* Y3Zn3Ge [Imm2]: DFT (r2SCAN) zz component of the Ge electric-field-gradient tensor in its principal axis system -4.43 ×10²¹ V/m², asymmetry parameter of the electric field gradient at Ge 0.25, Ge quadrupolar coupling constant C_Q (absolute value) 21.0 MHz, highest-frequency Ge NQR line 3.48 MHz
* Mg2CrO4 [C2/c]: r²SCAN+U zz component of the Cr electric-field-gradient tensor in its principal axis system 7.81 ×10²¹ V/m², asymmetry parameter of the electric field gradient at Cr 0.68, Cr quadrupolar coupling constant C_Q (absolute value) 28.3 MHz, highest-frequency Cr NQR line 15.2 MHz
* ordered WMnFeGa0.5Al0.5 [P-4m2]: DFT (r2SCAN) zz component of the Mn electric-field-gradient tensor in its principal axis system 1.76 ×10²¹ V/m², asymmetry parameter of the electric field gradient at Mn 0.31, Mn quadrupolar coupling constant C_Q (absolute value) 14.1 MHz, highest-frequency Mn NQR line 4.14 MHz, zz component of the Fe electric-field-gradient tensor in its principal axis system -0.58 ×10²¹ V/m², asymmetry parameter of the electric field gradient at Fe 0.34
* Li6FeV3(PO4)6 [P1]: r²SCAN+U zz component of the Fe electric-field-gradient tensor in its principal axis system 2.54 ×10²¹ V/m², asymmetry parameter of the electric field gradient at Fe 0.80
* Ti4FeCo [P4/mmm]: DFT (r2SCAN) zz component of the Fe electric-field-gradient tensor in its principal axis system 0.50 ×10²¹ V/m², asymmetry parameter of the electric field gradient at Fe 0.00, zz component of the Co electric-field-gradient tensor in its principal axis system -1.49 ×10²¹ V/m², asymmetry parameter of the electric field gradient at Co 0.00, Co quadrupolar coupling constant C_Q (absolute value) 15.1 MHz, highest-frequency Co NQR line 3.24 MHz
* SrHfS3 [R-3]: r²SCAN+rVV10 zz component of the Sr electric-field-gradient tensor in its principal axis system 1.75 ×10²¹ V/m², asymmetry parameter of the electric field gradient at Sr 0.00, Sr quadrupolar coupling constant C_Q (absolute value) 12.9 MHz, highest-frequency Sr NQR line 2.15 MHz, zz component of the Hf electric-field-gradient tensor in its principal axis system -7.55 ×10²¹ V/m², asymmetry parameter of the electric field gradient at Hf 0.00
* Sr2CaRh4Sn3 [P-4m2]: DFT (r2SCAN) zz component of the Sr electric-field-gradient tensor in its principal axis system -2.13 ×10²¹ V/m², asymmetry parameter of the electric field gradient at Sr 0.66, Sr quadrupolar coupling constant C_Q (absolute value) 15.7 MHz, highest-frequency Sr NQR line 2.52 MHz, zz component of the Ca electric-field-gradient tensor in its principal axis system 3.36 ×10²¹ V/m², asymmetry parameter of the electric field gradient at Ca 0.00
* PbMgSn2Br8 [P2/m]: r²SCAN+rVV10 zz component of the Sn electric-field-gradient tensor in its principal axis system 1.62 ×10²¹ V/m², asymmetry parameter of the electric field gradient at Sn 0.89
* Sr2Pd4Zn3In [P-4m2]: DFT (r2SCAN) zz component of the Sr electric-field-gradient tensor in its principal axis system -1.29 ×10²¹ V/m², asymmetry parameter of the electric field gradient at Sr 0.93, Sr quadrupolar coupling constant C_Q (absolute value) 9.53 MHz, highest-frequency Sr NQR line 1.47 MHz, zz component of the In electric-field-gradient tensor in its principal axis system -2.59 ×10²¹ V/m², asymmetry parameter of the electric field gradient at In 0.00
* Ti2Nb10InSn3 [Pmmm]: DFT (r2SCAN) zz component of the Ti electric-field-gradient tensor in its principal axis system -0.95 ×10²¹ V/m², asymmetry parameter of the electric field gradient at Ti 0.92, Ti quadrupolar coupling constant C_Q (absolute value) 5.65 MHz, highest-frequency Ti NQR line 1.10 MHz, zz component of the In electric-field-gradient tensor in its principal axis system 1.56 ×10²¹ V/m², asymmetry parameter of the electric field gradient at In 0.92
* Co2(SeO3)F2 [Pnma]: r²SCAN+U zz component of the Co electric-field-gradient tensor in its principal axis system 9.21 ×10²¹ V/m², asymmetry parameter of the electric field gradient at Co 0.67, Co quadrupolar coupling constant C_Q (absolute value) 93.5 MHz, highest-frequency Co NQR line 19.1 MHz, zz component of the Se electric-field-gradient tensor in its principal axis system -37.0 ×10²¹ V/m², asymmetry parameter of the electric field gradient at Se 0.01
* Li4AgAl [Immm]: DFT (r2SCAN) zz component of the Al electric-field-gradient tensor in its principal axis system 1.20 ×10²¹ V/m², asymmetry parameter of the electric field gradient at Al 0.73, Al quadrupolar coupling constant C_Q (absolute value) 4.24 MHz, highest-frequency Al NQR line 1.17 MHz
* Y6MgAl5 [Cmmm]: DFT (r2SCAN) zz component of the Mg electric-field-gradient tensor in its principal axis system -0.09 ×10²¹ V/m², asymmetry parameter of the electric field gradient at Mg 0.86, Mg quadrupolar coupling constant C_Q (absolute value) 0.428 MHz, highest-frequency Mg NQR line 0.116 MHz
* La4Au2N [I4/mmm]: DFT (r2SCAN) zz component of the N electric-field-gradient tensor in its principal axis system 2.16 ×10²¹ V/m², asymmetry parameter of the electric field gradient at N 0.00, N quadrupolar coupling constant C_Q (absolute value) 1.07 MHz, highest-frequency N NQR line 0.801 MHz
* Y(NO3)3 [P2_1/c]: r²SCAN+rVV10 zz component of the Y electric-field-gradient tensor in its principal axis system -3.54 ×10²¹ V/m², asymmetry parameter of the electric field gradient at Y 0.58
* ScAu3Al2 [P6_3/mmc]: DFT (r2SCAN) zz component of the Sc electric-field-gradient tensor in its principal axis system -0.72 ×10²¹ V/m², asymmetry parameter of the electric field gradient at Sc 0.00, Sc quadrupolar coupling constant C_Q (absolute value) 3.85 MHz, highest-frequency Sc NQR line 0.824 MHz, zz component of the Al electric-field-gradient tensor in its principal axis system 1.00 ×10²¹ V/m², asymmetry parameter of the electric field gradient at Al 0.00